According to r2SCAN with spin–orbit coupling, Ba2Cu2O5 in Pna21 (remark: The undoped crystal's own electrons and holes change the coefficient by 10 μV/K or more up to 10¹⁹ per cm³ at 900 K, and the second set's often at heavier doping and lower temperature too. Those values, of which some even have their sign reversed, hang on the gap, and on giving electrons and holes the same relaxation time. r2SCAN usually makes a gap too narrow; The holes are so heavy that they may hop rather than move in bands, which the calculation assumes) has a 900 K thermoelectric power (TEP) without doping of -466 μV/K.

At the r2SCAN with spin–orbit coupling level, Sb2SeS2 in C2/m (remark: The undoped crystal's own electrons and holes change the coefficient by 10 μV/K or more up to 10¹⁸ per cm³ at 900 K, and the second set's often at heavier doping and lower temperature too. Those values hang on the gap, and on giving electrons and holes the same relaxation time. r2SCAN usually makes a gap too narrow. HSE06 gives these bands a gap of 1.36 eV) shows a 600 K thermoelectric power (TEP) without doping of -338 μV/K and a 900 K thermoelectric power (TEP) without doping of -265 μV/K.

At the HSE06 with spin–orbit coupling level, wurtzite AsIn in P63mc, #186 shows a thermopower S (undoped, a direction, 300 K) of -515 μV/K, a thermopower S (undoped, a direction, 600 K) of -265 μV/K, a thermopower S (undoped, a direction, 900 K) of -182 μV/K, an undoped c-axis Seebeck coefficient at 300 K of -578 μV/K, an undoped c-axis Seebeck coefficient at 600 K of -288 μV/K and an undoped c-axis Seebeck coefficient at 900 K of -201 μV/K.

At the r2SCAN with spin–orbit coupling level, CaSc2S4 in Pnma shows a 900 K thermoelectric power (TEP) without doping of -148 μV/K.

At the r2SCAN with spin–orbit coupling level, Sr2CrO5 (strontium chromium oxide) in C2/m, #12 (remark: The undoped crystal's own electrons and holes change the coefficient by 10 μV/K or more up to 10¹⁹ per cm³ at 900 K, and the second set's often at heavier doping and lower temperature too. Those values hang on the gap, and on giving electrons and holes the same relaxation time. r2SCAN usually makes a gap too narrow. HSE06 gives these bands a gap of 2.13 eV) shows a Seebeck coefficient α (undoped, direction of maximum σ, T = 600 K) of 850 μV/K, a Seebeck coefficient α (undoped, direction of maximum σ, T = 900 K) of 601 μV/K, a Seebeck coefficient S of the undoped material at 600 K along the axis of second-highest conductivity of -335 μV/K, a Seebeck coefficient S of the undoped material at 900 K along the axis of second-highest conductivity of -275 μV/K, a 600 K undoped thermopower along the axis of third-highest σ of -518 μV/K and a 900 K undoped thermopower along the axis of third-highest σ of -392 μV/K.

According to HSE06 with spin–orbit coupling, GeSb2Te4 in R3m, #160 has a thermopower S (undoped, a direction, 300 K) of 0 μV/K, a thermopower S (undoped, a direction, 600 K) of 3 μV/K, a thermopower S (undoped, a direction, 900 K) of 2 μV/K, an undoped c-axis Seebeck coefficient at 300 K of 89 μV/K, an undoped c-axis Seebeck coefficient at 600 K of 106 μV/K and an undoped c-axis Seebeck coefficient at 900 K of 100 μV/K.

According to HSE06 with spin–orbit coupling, AgMg2InSe4 (silver magnesium indium selenide) in Cm, #8 has a Seebeck coefficient α (undoped, direction of maximum σ, T = 600 K) of -267 μV/K, a Seebeck coefficient α (undoped, direction of maximum σ, T = 900 K) of -170 μV/K, a Seebeck coefficient S of the undoped material at 600 K along the axis of second-highest conductivity of -882 μV/K, a Seebeck coefficient S of the undoped material at 900 K along the axis of second-highest conductivity of -625 μV/K, a 600 K undoped thermopower along the axis of third-highest σ of -1004 μV/K and a 900 K undoped thermopower along the axis of third-highest σ of -685 μV/K.

At the r2SCAN with spin–orbit coupling level, Hg3S2Se in Cmc21, #36 (remark: The undoped crystal's own electrons and holes change the coefficient by 10 μV/K or more up to 10¹⁹ per cm³ at 300 K, up to 10²⁰ at 600 K and up to 10²⁰ at 900 K, and the second set's often at heavier doping and lower temperature too. Those values, of which some even have their sign reversed, hang on the gap, and on giving electrons and holes the same relaxation time. r2SCAN can close a real gap. HSE06 gives these bands a gap of 0.23 eV) shows a 300 K thermoelectric power (TEP) without doping of -60 μV/K, a 600 K thermoelectric power (TEP) without doping of -59 μV/K and a 900 K thermoelectric power (TEP) without doping of -58 μV/K.

At the HSE06 with spin–orbit coupling level, AgMg2InTe4 (silver magnesium indium telluride) in I-42m, #121 shows a 900 K thermoelectric power (TEP) without doping of -579 μV/K.

At the r2SCAN with spin–orbit coupling level, Ca3SiO in Pnma (remark: The undoped crystal's own electrons and holes change the coefficient by 10 μV/K or more up to 10¹⁸ per cm³ at 600 K and up to 10¹⁹ at 900 K, and the second set's often at heavier doping and lower temperature too. Those values hang on the gap, and on giving electrons and holes the same relaxation time. r2SCAN usually makes a gap too narrow. HSE06 gives these bands a gap of 0.62 eV) shows a thermopower S (undoped, a direction, 300 K) of -47 μV/K, a thermopower S (undoped, a direction, 600 K) of 25 μV/K and a thermopower S (undoped, a direction, 900 K) of 42 μV/K.

According to HSE06 with spin–orbit coupling, As2TeSe2 in R3m has a 600 K thermoelectric power (TEP) without doping of -138 μV/K and a 900 K thermoelectric power (TEP) without doping of -112 μV/K.

At the r2SCAN with spin–orbit coupling level, LaBi5O9 (lanthanum bismuth oxide) in Cm, #8 (remark: The undoped crystal's own electrons and holes change the coefficient by 10 μV/K or more up to 10¹⁸ per cm³ at 900 K, and the second set's often at heavier doping and lower temperature too. Those values hang on the gap, and on giving electrons and holes the same relaxation time. r2SCAN usually makes a gap too narrow. HSE06 gives these bands a gap of 2.06 eV) shows a Seebeck coefficient α (undoped, direction of maximum σ, T = 900 K) of -292 μV/K, a Seebeck coefficient S of the undoped material at 900 K along the axis of second-highest conductivity of -848 μV/K and a 900 K undoped thermopower along the axis of third-highest σ of -760 μV/K.

According to HSE06 with spin–orbit coupling, PdGeS in Pca21 has an undoped c-axis Seebeck coefficient at 300 K of -553 μV/K, an undoped c-axis Seebeck coefficient at 600 K of -315 μV/K and an undoped c-axis Seebeck coefficient at 900 K of -229 μV/K.

According to r2SCAN with spin–orbit coupling, Ba3Hf2Se7 (barium hafnium selenide) in I4/mmm, #139 (remark: The undoped crystal's own electrons and holes change the coefficient by 10 μV/K or more up to 10¹⁸ per cm³ at 600 K and up to 10¹⁹ at 900 K, and the second set's often at heavier doping and lower temperature too. Those values, of which some even have their sign reversed, hang on the gap, and on giving electrons and holes the same relaxation time. r2SCAN usually makes a gap too narrow. HSE06 gives these bands a gap of 0.94 eV) has a thermopower S (undoped, a direction, 300 K) of -847 μV/K, a thermopower S (undoped, a direction, 600 K) of -485 μV/K, a thermopower S (undoped, a direction, 900 K) of -337 μV/K, an undoped c-axis Seebeck coefficient at 300 K of 1224 μV/K, an undoped c-axis Seebeck coefficient at 600 K of 723 μV/K and an undoped c-axis Seebeck coefficient at 900 K of 561 μV/K.

According to HSE06 with spin–orbit coupling, AgAl5Te8 (silver aluminum telluride) in P-42m, #111 has a 900 K thermoelectric power (TEP) without doping of -259 μV/K.

According to HSE06 with spin–orbit coupling, YPdAs (yttrium palladium arsenide) in Pnma, #62 has a 300 K thermoelectric power (TEP) without doping of 0 μV/K, a 600 K thermoelectric power (TEP) without doping of -6 μV/K and a 900 K thermoelectric power (TEP) without doping of -12 μV/K.

According to HSE06 with spin–orbit coupling, CaRh2Ge2 (calcium rhodium germanide) in I4/mmm, #139 has a thermopower S (undoped, a direction, 300 K) of 0 μV/K, a thermopower S (undoped, a direction, 600 K) of -1 μV/K, a thermopower S (undoped, a direction, 900 K) of -1 μV/K, an undoped c-axis Seebeck coefficient at 300 K of 1 μV/K, an undoped c-axis Seebeck coefficient at 600 K of 2 μV/K and an undoped c-axis Seebeck coefficient at 900 K of 3 μV/K.

At the r2SCAN with spin–orbit coupling level, Cd4TeSeS2 in I-42m (remark: The undoped crystal's own electrons and holes change the coefficient by 10 μV/K or more up to 10¹⁸ per cm³ at 900 K, and the second set's often at heavier doping and lower temperature too. Those values hang on the gap, and on giving electrons and holes the same relaxation time. r2SCAN usually makes a gap too narrow. HSE06 gives these bands a gap of 1.44 eV) shows a 600 K thermoelectric power (TEP) without doping of -629 μV/K and a 900 K thermoelectric power (TEP) without doping of -420 μV/K.

At the DFT-HSE06 level, rock-salt BiEr shows a 300 K thermoelectric power (TEP) without doping of -5 μV/K, a 600 K thermoelectric power (TEP) without doping of -10 μV/K and a 900 K thermoelectric power (TEP) without doping of -14 μV/K.

At the HSE06 with spin–orbit coupling level, As2S2Se in R-3m, #166 shows a thermopower S (undoped, a direction, 600 K) of -439 μV/K, a thermopower S (undoped, a direction, 900 K) of -262 μV/K, an undoped c-axis Seebeck coefficient at 600 K of 866 μV/K and an undoped c-axis Seebeck coefficient at 900 K of 426 μV/K.

According to HSE06 with spin–orbit coupling, NaLi5Sn4 in R3m has a 300 K thermoelectric power (TEP) without doping of -9 μV/K, a 600 K thermoelectric power (TEP) without doping of -16 μV/K and a 900 K thermoelectric power (TEP) without doping of -21 μV/K.

At the r2SCAN with spin–orbit coupling level, CaAs (calcium arsenide) in P-62m, #189 (remark: The undoped crystal's own electrons and holes change the coefficient by 10 μV/K or more up to 10¹⁹ per cm³ at 300 K, up to 10²⁰ at 600 K and up to 10²⁰ at 900 K, and the second set's often at heavier doping and lower temperature too. Those values, of which some even have their sign reversed, hang on the gap, and on giving electrons and holes the same relaxation time. r2SCAN can close a real gap. HSE06 gives these bands a gap of 0.27 eV) shows a thermopower S (undoped, a direction, 300 K) of 137 μV/K, a thermopower S (undoped, a direction, 600 K) of 165 μV/K, a thermopower S (undoped, a direction, 900 K) of 188 μV/K, an undoped c-axis Seebeck coefficient at 300 K of -203 μV/K, an undoped c-axis Seebeck coefficient at 600 K of -212 μV/K and an undoped c-axis Seebeck coefficient at 900 K of -210 μV/K.

According to HSE06 with spin–orbit coupling, BiInSe3 (bismuth indium selenide) in Cmc21, #36 has a thermopower S (undoped, a direction, 600 K) of -345 μV/K, a thermopower S (undoped, a direction, 900 K) of -208 μV/K, an intrinsic Seebeck coefficient along the b axis at 600 K of -632 μV/K, an intrinsic Seebeck coefficient along the b axis at 900 K of -407 μV/K and an undoped c-axis Seebeck coefficient at 900 K of -164 μV/K.

According to HSE06 with spin–orbit coupling, AgCdGaTe3 (silver cadmium gallium telluride) in Cm, #8 has a 300 K undoped thermopower along the axis of third-highest σ of -975 μV/K, a 600 K undoped thermopower along the axis of third-highest σ of -558 μV/K and a 900 K undoped thermopower along the axis of third-highest σ of -408 μV/K.